Compound & Space group & Theory & Result \\
\hline
zinc telluride (ZnTe) & #181 & DFT-LDA & unit cell volume 145.7 Å³; number of atoms in the cell 6 \\
vanadium(IV) oxide (VO2) & #29 & HSE06 hybrid DFT & unit cell volume 116.2 Å³; number of atoms in the cell 12 \\
antifluorite Li2S & Fm-3m & DFT (PBE) & unit cell volume (12 atoms) 185.8 Å³ \\
cadmium tetraphosphide (CdP4) & #14 & DFT-LDA & unit cell volume 197.4 Å³; number of atoms in the cell 10 \\
Gd3GaO & Pm-3m & r2SCAN meta-GGA & unit cell volume 107.5 Å³; number of atoms in the cell 5 \\
MgZnBi4O12 & Pm & MACE-MPA-0 (machine-learned potential) & unit cell volume 253.3 Å³; number of formula units Z 1; volume per atom 14.07 Å³ \\
manganese(IV) oxide (MnO2) & #62 & r2SCAN+U & unit cell volume 340.2 Å³; number of atoms in the cell 36 \\
Mg2YPd3 & P4/mmm & r2SCAN+SOC & unit cell volume (Z = 1) 106.3 Å³ \\
Ga3Sb2As & Cm & DFT (PBEsol) & unit cell volume 317.8 Å³; number of atoms in the cell 12 \\
Bi2SnTe4 & #166 & HSE06+D3 & unit cell volume (hexagonal axes) 669.3 Å³; number of formula units Z 3 \\
Ga2AlN3 & #156 & vdW-DF-cx & unit cell volume 67.84 Å³; number of formula units Z 1; volume per atom 11.31 Å³ \\
CuMnPO4 & #63 & r2SCAN+U & unit cell volume (28 atoms) 303.2 Å³; volume per atom 10.83 Å³ \\